cubic AlFe<sub>2</sub>Re [F-43m, no. 216]
functional: DFT (PBEsol)
unit cell volume: 195.5 Å³
number of formula units Z: 4

tetragonal WBeZn<sub>2</sub>N<sub>4</sub> [I-4, no. 82]
functional: DFT (r2SCAN)
cell volume V: 175.0 Å³
number of atoms in the cell: 16

trigonal PtNb<sub>3</sub>S<sub>6</sub>Se<sub>2</sub> [P3m1, no. 156]
functional: r²SCAN+rVV10
unit cell volume: 245.2 Å³
number of formula units Z: 1

tetragonal ZrRu<sub>2</sub>Sb [I4/mmm, no. 139]
functional: DFT (r2SCAN)
volume of the unit cell (Z = 2): 134.6 Å³

orthorhombic Mo<sub>14</sub>NbHf [Cmmm, no. 65]
functional: DFT (r2SCAN)
volume of the unit cell: 513.3 Å³
number of formula units Z: 2

orthorhombic VTiO<sub>4</sub> [Pmc2<sub>1</sub>, no. 26]
functional: PET-OMat-S (machine-learned potential)
cell volume (12 atoms): 201.6 Å³
volume per atom: 16.80 Å³

ZrSnO4 [Cmmm]
functional: rigid-ion Morse (force field)
volume of the conventional unit cell (12 atoms): 148.6 Å³
volume per atom: 12.38 Å³

orthorhombic PdTa<sub>2</sub>S<sub>5</sub> [Cmcm, no. 63]
functional: r²SCAN+rVV10
conventional cell volume (Z = 4): 660.2 Å³

AuAgIn4 [P4/mmm]
functional: HSEsol
volume of the unit cell: 138.0 Å³
number of formula units Z: 1

trigonal CdBe<sub>4</sub>S<sub>5</sub> [P3m1, no. 156]
functional: DFT (PBEsol)
unit cell volume: 319.8 Å³
number of atoms in the cell: 20

Ge2SnSe2Te [I4/mmm]
functional: DFT (LDA)
cell volume: 294.2 Å³
number of atoms in the cell: 12

cubic VN [Fm-3m, no. 225]
functional: CHGNet 0.3.0 (machine-learned potential)
cell volume V (8 atoms): 70.26 Å³

tetragonal RhRuSrSi<sub>2</sub> [I-4m2, no. 119]
functional: DFT (r2SCAN)
unit cell volume (10 atoms): 181.4 Å³

tetragonal PdRh<sub>3</sub> [P4/mmm, no. 123]
functional: DFT (PBEsol)
unit cell volume (Z = 1): 55.08 Å³
volume per atom: 13.77 Å³

GaAlCl4 [Pnna]
functional: r²SCAN+rVV10
unit cell volume (24 atoms): 627.8 Å³

alpha-CsCl
functional: BEEF-vdW
unit cell volume: 78.20 Å³
number of atoms in the cell: 2